First-principles data

Within DFT-r2SCAN, Co25Al4 (I-43m) is found to have a volume of 11.2 Å³ per atom.